Simulation summary

potassium tantalum niobium oxide K2TaNbO6 (Amm2) / SevenNet-0 (machine-learned potential) / conventional cell volume 411.1 Å³ / number of formula units Z 2
Ga2(NH2)F5 (P1) / r2SCAN+rVV10 / conventional cell volume (10 atoms) 95.90 Å³
intermetallic ErZr4Fe5Sn5 (R3m) / GGA-PBE / conventional cell volume (hexagonal axes, Z = 3) 935.5 Å³ / volume per atom 20.79 Å³
palladium niobium selenide Pd3Nb2Se8 (Pbam) / GGA-PBEsol / conventional cell volume (Z = 2) 576.4 Å³
beryllium cadmium tin oxide BeCdSnO4 (I-4) / SevenNet-0+D3(BJ) (machine-learned potential) / conventional cell volume 190.2 Å³ / number of formula units Z 2 / volume per atom 13.59 Å³
Ni5RhSe8 (F-43m) / r²SCAN / conventional cell volume 1001 Å³ / number of formula units Z 4
Al4InP3Se3 (Pmm2) / GGA-PBEsol / conventional cell volume (11 atoms) 256.4 Å³
BaHgGe2Se6 (P1) / r2SCAN+rVV10 / conventional cell volume (10 atoms) 276.0 Å³
europium rhenium manganese boride EuReMnB6 (Imm2) / GGA-PBE / conventional cell volume (Z = 2) 175.1 Å³
Al3BN3Sb (Amm2) / OFR2 / conventional cell volume (16 atoms) 209.5 Å³
BaGa2GeS6 (P1) / r²SCAN / conventional cell volume (Z = 1) 236.6 Å³ / volume per atom 23.66 Å³
Ta4ZnGeC2 (P-6m2) / TM / conventional cell volume (8 atoms) 112.3 Å³
Lu4Y2O9 (C2/m) / r2SCAN+rVV10 / conventional cell volume 391.2 Å³ / number of formula units Z 2
intermetallic ZnIn2 (Fm-3m) / r²SCAN / conventional cell volume 280.0 Å³ / number of atoms in the cell 12 / volume per atom 23.33 Å³
barium strontium beryllium oxide Ba2SrBeO4 (C2/c) / r2SCAN+rVV10 / conventional cell volume (32 atoms) 523.8 Å³
cesium barium arsenide CsBaAs (F-43m) / r2SCAN+rVV10 / conventional cell volume 524.2 Å³ / number of formula units Z 4
Ni3Pt3Ge2Si (P-62m) / r²SCAN / conventional cell volume (9 atoms) 119.2 Å³
Cd2ZnTe3 (P3m1) / GGA-PBEsol / conventional cell volume 192.5 Å³ / number of atoms in the cell 6 / volume per atom 32.08 Å³
ordered Cs0.5Rb0.5NiF3 (P4/mmm) / r2SCAN+U / conventional cell volume (10 atoms) 141.3 Å³
SbSBr (Pnma) / PET-OMAD-S+D3(BJ) (machine-learned potential) / conventional cell volume (Z = 4) 288.0 Å³
calcium tin oxide CaSnO3 (Pnma) / r2SCANh / conventional cell volume 245.2 Å³ / number of formula units Z 4 / volume per atom 12.26 Å³
AgGaSeTe (Fmmm) / PET-OMat-S (machine-learned potential) / conventional cell volume (Z = 8) 797.7 Å³
intermetallic Fe6Mn2Co (R-3) / GGA-PBEsol / conventional cell volume (hexagonal axes) 291.5 Å³ / number of atoms in the cell 27
TiNbSe2Te2 (P3m1) / rVV10 / conventional cell volume 152.0 Å³ / number of formula units Z 1